{"formula": "ZnMo₂O₇", "sg": "P2₁", "case": "Al at the Zn position (Al_Zn)", "xc": "r²SCAN with HSE06 band edges", "remark": "further charges may be stable", "zero phonon line (hole capture at charge 0) [eV]": 3.48, "relaxation energy (hole capture at charge 0) [eV]": 0.85, "mean phonon energy (hole capture at charge 0) [meV]": 90, "lower bound on the Huang Rhys factor (hole capture at charge 0)": 9.5, "classical barrier to nonradiative capture (hole capture at charge 0) [eV]": 2.04, "emission peak if radiative (hole capture at charge 0) [eV]": 2.64}
{"formula": "Cd₆BeS₃Te₄", "sg": "R3m", "case": "pressurized to 2 GPa", "xc": "TASK", "theoretical band gap [eV]": 1.40}
{"formula": "F-43m InP(110) on Fm-3m Cs2SnCl6(110)", "xc": "r²SCAN+rVV10", "work of separation [J/m²]": 0.356, "shortest distance across [Å]": 2.10, "interface dipole [eV]": -0.0504}
{"formula": "MnAsS₄", "sg": "C2/m", "case": "temperature: 600 K", "xc": "r²SCAN+rVV10", "median speed (heat carriers along the worst direction) [km/s]": 1.7, "median lifetime (heat carriers along the worst direction) [ps]": 30}